{"formula": "GeTiSe3", "sg": "R-3", "case": "at 3 GPa", "xc": "PBEsol+DMFT", "Sommerfeld parameter γ [mJ/(mol K²)]": 9.600}
{"formula": "Pu2ClF4", "sg": "R-3m", "xc": "r2SCAN+U", "convex hull distance ΔE_hull [meV atom⁻¹]": 0.0, "D(EF) [per eV per atom]": 1.05, "Sommerfeld constant without mass enhancement [mJ/(mol K²)]": 17.29, "density ρ [g/cm³]": 8.59, "D(EF) with spin-orbit interaction [per eV per atom]": 1.19}
{"formula": "calcite-type GaBO3", "sg": "R-3c", "xc": "r2SCAN, harmonic", "r²SCAN-calculated S_vib at 298 K [J/(mol K)]": 61.5, "highest q = 0 phonon frequency from the analytic part of the r2SCAN dynamical matrix [1/cm]": 1251, "largest imaginary phonon frequency (r2SCAN, given as negative, 0 if none) [1/cm]": 0, "lowest optical phonon frequency ω_opt(Γ) in r2SCAN (< 0 if imaginary) [1/cm]": 223, "mean vibrational frequency from the r²SCAN functional [1/cm]": 562, "r2SCAN zero-point vibrational energy [meV atom⁻¹]": 104.5}
{"formula": "tantalum niobium boride (TaNbB4)", "sg": "Pmmm", "xc": "PBEsol+DMFT", "Sommerfeld parameter γ [mJ/(mol K²)]": 4.980}
{"formula": "Y-Mg-Ag compound Y2MgAg3", "sg": "P-3m1", "case": "at: M", "xc": "a learned potential, harmonic, at constant volume, without any electrons' part, on a structure that the potential relaxed and DFT didn't", "harmonic heat capacity at 298 K by a learned potential [J/(mol K)]": 145.2}
{"formula": "(O2)Bi2F7", "sg": "C2/m", "xc": "r2SCAN+rVV10", "convex hull distance ΔE_hull [meV atom⁻¹]": 144, "atomization energy per atom [eV per atom]": 3.41, "D(EF) [per eV per atom]": 0.47, "Sommerfeld constant without mass enhancement [mJ/(mol K²)]": 12.1, "density ρ [g/cm³]": 4.12, "formation energy with SOC [eV per atom]": -1.759}
{"formula": "lanthanum nitride (La4N3)", "sg": "R-3m", "xc": "r2SCAN+rVV10", "convex hull distance ΔE_hull [meV atom⁻¹]": 0.0, "atomization energy per atom [eV per atom]": 5.86, "D(EF) [per eV per atom]": 0.35, "Sommerfeld constant without mass enhancement [mJ/(mol K²)]": 5.81, "density ρ [g/cm³]": 6.52}
{"formula": "Ce4PaP5", "sg": "I4/m", "xc": "r2SCAN", "convex hull distance ΔE_hull [meV atom⁻¹]": 10, "atomization energy per atom [eV per atom]": 5.62, "D(EF) [per eV per atom]": 0.70, "Sommerfeld constant without mass enhancement [mJ/(mol K²)]": 16.6, "density ρ [g/cm³]": 6.27, "formation energy with SOC [eV per atom]": -1.703}
{"formula": "V-Mo-Al compound V2MoAl", "sg": "P4/mmm", "xc": "r2SCAN", "convex hull distance ΔE_hull [meV atom⁻¹]": 72, "atomization energy per atom [eV per atom]": 4.85, "D(EF) [per eV per atom]": 0.61, "Sommerfeld constant without mass enhancement [mJ/(mol K²)]": 5.76, "density ρ [g/cm³]": 6.42}
{"formula": "tantalum iron silicide (Ta4Fe4Si7)", "sg": "I4/mmm", "xc": "r2SCAN", "vib. entropy (50 K) [J/(mol K)]": 20, "vib. entropy (100 K) [J/(mol K)]": 88, "vib. entropy (200 K) [J/(mol K)]": 240, "vib. entropy (298 K) [J/(mol K)]": 360, "vib. entropy (600 K) [J/(mol K)]": 602, "vib. entropy (1000 K) [J/(mol K)]": 788}
{"formula": "Ba-Pt compound BaPt", "sg": "P6_3/mmc", "xc": "r2SCAN", "vib. entropy (50 K) [J/(mol K)]": 23.0, "vib. entropy (100 K) [J/(mol K)]": 50.4, "vib. entropy (200 K) [J/(mol K)]": 83.0, "vib. entropy (298 K) [J/(mol K)]": 102.4, "vib. entropy (600 K) [J/(mol K)]": 137.2, "vib. entropy (1000 K) [J/(mol K)]": 162.6}
{"formula": "zinc tin oxide (Zn2Sn3O8)", "sg": "C2/m", "xc": "r2SCAN, quasi-harmonic to first order, at constant pressure, with the electrons' part, if any", "heat capacity at constant pressure at 300 K (r2SCAN) [J/(mol K)]": 248}
{"formula": "Sc3MgGa2", "sg": "P4/mmm", "xc": "r2SCAN", "convex hull distance ΔE_hull [meV atom⁻¹]": 84, "atomization energy per atom [eV per atom]": 3.70, "D(EF) [per eV per atom]": 0.56, "Sommerfeld constant without mass enhancement [mJ/(mol K²)]": 7.86, "density ρ [g/cm³]": 4.14}
{"formula": "Sr-Y-Fe compound SrY3Fe", "sg": "Pm-3m", "xc": "r2SCAN", "convex hull distance ΔE_hull [meV atom⁻¹]": 190, "atomization energy per atom [eV per atom]": 3.58, "D(EF) [per eV per atom]": 0.74, "Sommerfeld constant without mass enhancement [mJ/(mol K²)]": 8.75, "density ρ [g/cm³]": 4.17}
{"formula": "CrMn5Ru2", "sg": "C2", "xc": "r2SCAN", "convex hull distance ΔE_hull [meV atom⁻¹]": 46, "atomization energy per atom [eV per atom]": 4.14, "D(EF) [per eV per atom]": 0.57, "Sommerfeld constant without mass enhancement [mJ/(mol K²)]": 10.72, "density ρ [g/cm³]": 8.00}
{"formula": "Ru-Cu-Al compound Ru2CuAl3", "sg": "P4/mmm", "xc": "PBEsol+DMFT", "Sommerfeld parameter γ [mJ/(mol K²)]": 4.200}
{"formula": "Zr2V4Al3N3", "sg": "C2/c", "xc": "r2SCAN", "atomization energy per atom [eV per atom]": 5.68, "D(EF) [per eV per atom]": 0.51, "Sommerfeld constant without mass enhancement [mJ/(mol K²)]": 14.4, "density ρ [g/cm³]": 5.48}
{"formula": "barium strontium gold phosphide (BaSrAuP)", "sg": "F-43m", "xc": "r2SCAN+rVV10", "heat capacity at constant volume (50 K) [J/(mol K)]": 55.2, "heat capacity at constant volume (100 K) [J/(mol K)]": 82.4, "heat capacity at constant volume (200 K) [J/(mol K)]": 94.8, "heat capacity at constant volume (298 K) [J/(mol K)]": 97.2, "heat capacity at constant volume (600 K) [J/(mol K)]": 99.2, "heat capacity at constant volume (1000 K) [J/(mol K)]": 99.6}
{"formula": "nickel palladium sulfide (NiPdS2)", "sg": "P-4m2", "xc": "r2SCAN", "convex hull distance ΔE_hull [meV atom⁻¹]": 42, "atomization energy per atom [eV per atom]": 4.11, "D(EF) [per eV per atom]": 0.12, "Sommerfeld constant without mass enhancement [mJ/(mol K²)]": 1.16, "density ρ [g/cm³]": 5.55}
{"formula": "yttrium iron silicide (Y3Fe2Si3)", "sg": "Cmcm", "xc": "r2SCAN", "convex hull distance ΔE_hull [meV atom⁻¹]": 39, "atomization energy per atom [eV per atom]": 5.10, "D(EF) [per eV per atom]": 0.38, "Sommerfeld constant without mass enhancement [mJ/(mol K²)]": 7.20, "density ρ [g/cm³]": 5.09}
{"formula": "Co4Be2GeSi", "sg": "P4/mmm", "xc": "r2SCAN, harmonic", "r2SCAN first phonon gap ω_top/ω_bottom (no gap = 1)": 1.09, "r2SCAN zero-point vibrational energy [meV atom⁻¹]": 55.2, "r²SCAN-calculated S_vib at 298 K [J/(mol K)]": 160.8, "CV per unit volume at 298 K (r²SCAN, harmonic) [MJ/(m³·K)]": 3.54}
{"formula": "amorphous silicon-antimony-tellurium (7 at.% Si, 32 at.% Sb and 61 at.% Te)", "xc": "r2SCAN+rVV10", "remark": "a learned potential made the glass", "vibrational entropy S_vib at 300 K [k_B per atom]": 5.83, "zero-point energy (ZPE) [meV atom⁻¹]": 19.7}
{"formula": "Y3Al2", "sg": "P42/mnm", "xc": "r2SCAN", "vib. entropy (50 K) [J/(mol K)]": 18.0, "vib. entropy (100 K) [J/(mol K)]": 61.0, "vib. entropy (200 K) [J/(mol K)]": 129.5, "vib. entropy (298 K) [J/(mol K)]": 175.5, "vib. entropy (600 K) [J/(mol K)]": 260.0, "vib. entropy (1000 K) [J/(mol K)]": 323.5}
{"formula": "Mg-Co-Zn compound MgCoZn", "sg": "P4_122", "case": "double counting: fixed, bands: r2scan, kelvin: 600", "xc": "r2SCAN+DMFT at 600 K with a fixed double counting", "magnetic-ion character at the poorer band edge in DMFT, set to 0 if gapless or if a wide band determines the gap [%]": 0.00, "electronic heat capacity coefficient by DMFT [mJ/(mol K²)]": 8.1}
{"formula": "Pt-Ni compound Pt2Ni", "sg": "I4/mmm", "xc": "PBEsol+DMFT", "Sommerfeld parameter γ [mJ/(mol K²)]": 16.707}
{"formula": "Be2SnGeP4", "sg": "I-4", "xc": "r2SCAN", "vib. entropy (50 K) [J/(mol K)]": 11.2, "vib. entropy (100 K) [J/(mol K)]": 41.6, "vib. entropy (200 K) [J/(mol K)]": 108.8, "vib. entropy (298 K) [J/(mol K)]": 167.2, "vib. entropy (600 K) [J/(mol K)]": 290.4, "vib. entropy (1000 K) [J/(mol K)]": 388.8}
{"formula": "Sr6PdAu3", "sg": "P21/m", "xc": "r2SCAN", "convex hull distance ΔE_hull [meV atom⁻¹]": 58, "atomization energy per atom [eV per atom]": 3.11, "D(EF) [per eV per atom]": 0.67, "Sommerfeld constant without mass enhancement [mJ/(mol K²)]": 15.8, "density ρ [g/cm³]": 5.90, "formation energy with SOC [eV per atom]": -0.595}
{"formula": "niobium vanadium carbide (NbV5C3)", "sg": "C2/m", "xc": "r2SCAN", "convex hull distance ΔE_hull [meV atom⁻¹]": 106, "atomization energy per atom [eV per atom]": 6.32, "D(EF) [per eV per atom]": 0.65, "Sommerfeld constant without mass enhancement [mJ/(mol K²)]": 13.77, "density ρ [g/cm³]": 6.10}
{"formula": "Ti-Mo-Co compound Ti2Mo5Co", "sg": "Pmmm", "xc": "PBEsol+DMFT", "Sommerfeld parameter γ [mJ/(mol K²)]": 18.872}
{"formula": "niobium palladium arsenide (Nb5Pd4As4)", "sg": "I4/m", "xc": "r2SCAN", "convex hull distance ΔE_hull [meV atom⁻¹]": 77, "atomization energy per atom [eV per atom]": 5.19, "D(EF) [per eV per atom]": 0.41, "Sommerfeld constant without mass enhancement [mJ/(mol K²)]": 12.6, "density ρ [g/cm³]": 9.39}
{"formula": "beryllium aluminum titanium oxide (BeAl2TiO6)", "sg": "Pnma", "xc": "r2SCAN, harmonic, at constant volume", "harmonic heat capacity CV at 298 K (r2SCAN) [J/(mol K)]": 158}
{"formula": "Ti-Cu-Au-Zn compound Ti2Cu2AuZn2", "sg": "R-3m", "xc": "r2SCAN", "convex hull distance ΔE_hull [meV atom⁻¹]": 84, "atomization energy per atom [eV per atom]": 3.56, "D(EF) [per eV per atom]": 0.33, "Sommerfeld constant without mass enhancement [mJ/(mol K²)]": 5.39, "density ρ [g/cm³]": 9.16, "formation energy with SOC [eV per atom]": -0.207}